OsYB2 (space group Pnma); r2SCAN, with independent particles; imaginary refractive index k of the film at 365 nm: 2.11; film RI at 365 nm: 3.03